{"formula": "Ta2CN", "sg": "P3m1", "xc": "GGA-PBEsol", "cell volume [Å³]": 53.23, "number of formula units Z": 1}
{"formula": "Ir8Pt", "sg": "C2/m", "xc": "MACE-MPA-0 (machine-learned potential)", "cell volume [Å³]": 260.0, "number of formula units Z": 2}